First-principles data

compound; symmetry; functional; result
strontium niobium vanadium oxide (Sr₃Nb₂VO₉); P3̄m1, no. 164; r2SCAN+U; "distance between the nearest niobium and oxygen atoms 1.93 angstrom; distance between the nearest vanadium and oxygen atoms 2.03 angstrom; distance between the nearest strontium and oxygen atoms 2.82 angstrom"
Fe2Cl13; P-1; r2SCAN+U+rVV10; "minimum Cl–Cl interatomic distance 1.99 angstrom; distance between the nearest iron and chlorine atoms 2.14 angstrom"
CsAuBr₂Cl; I4/mmm, no. 139; r2SCAN+rVV10; "distance between the nearest gold and chlorine atoms 2.32 angstrom; distance between the nearest gold and bromine atoms 2.49 angstrom; distance between the nearest cesium and bromine atoms 3.84 angstrom"
manganese nickel bismuth arsenide (MnNi₇Bi₂As₂); I4/mmm, no. 139; DFT (r2SCAN); "distance between the nearest nickel and arsenic atoms 2.29 angstrom; distance between the nearest manganese and nickel atoms 2.52 angstrom; minimum Ni–Ni interatomic distance 2.52 angstrom; distance between the nearest nickel and bismuth atoms 2.63 angstrom"
Mg4Ag3Ga2; C2/m; DFT (r2SCAN); "distance between the nearest silver and gallium atoms 2.80 angstrom; distance between the nearest magnesium and silver atoms 2.82 angstrom"
AgInSeS; Cc, no. 9; r2SCAN+rVV10; "distance between the nearest indium and sulfur atoms 2.48 angstrom; distance between the nearest silver and sulfur atoms 2.50 angstrom; distance between the nearest indium and selenium atoms 2.58 angstrom"
rubidium calcium cerium sulfide (Rb₂CaCe₂S₆); C2/m, no. 12; r2SCAN+rVV10; "distance between the nearest cerium and sulfur atoms 2.73 angstrom; distance between the nearest calcium and sulfur atoms 2.83 angstrom; distance between the nearest rubidium and sulfur atoms 3.34 angstrom"
cesium potassium americium bromide (Cs₂KAmBr₆); Fm3̄m, no. 225; r2SCAN+rVV10; "distance between the nearest americium and bromine atoms 2.83 angstrom; distance between the nearest potassium and bromine atoms 3.05 angstrom; distance between the nearest cesium and bromine atoms 4.16 angstrom"